Computed values

Q: What does rev-vdW-DF2 give for orthorhombic ordered SnS0.75Se0.25 (space group Amm2)?
A: The unit cell volume is 397.5 Å³ and the number of atoms in the cell is 16.

Task: estimate the GGA-PBEsol result for orthorhombic ZrNbP (space group Pnma).
Answer: unit cell volume 199.5 Å³ and number of atoms in the cell 12

Task: estimate the r²SCAN result for monoclinic Sc3Se2Te2 (space group C2/m).
Answer: unit cell volume 364.9 Å³ and number of formula units Z 2

Q: What does r2SCAN+rVV10 give for rhombohedral LiTlSr2Br6 (space group R3)?
A: The unit cell volume (hexagonal axes, 30 atoms) is 1023 Å³ and the volume per atom is 34.10 Å³.

Q: What does HSE give for orthorhombic SnSiGe2C4 (space group I2_12_12_1)?
A: The unit cell volume is 394.3 Å³ and the number of formula units Z is 4.

Task: estimate the mBEEF result for orthorhombic CuSnSb2 (space group Cmmm).
Answer: unit cell volume 188.0 Å³, number of formula units Z 2 and volume per atom 23.50 Å³

Q: What does r²SCAN give for tetragonal SrZrO3 (space group I4/mcm)?
A: The unit cell volume is 278.4 Å³ and the number of formula units Z is 4.

Q: What does r2SCAN+U give for rhombohedral Y3UO6 (space group R-3)?
A: The unit cell volume (hexagonal axes, 60 atoms) is 942.6 Å³.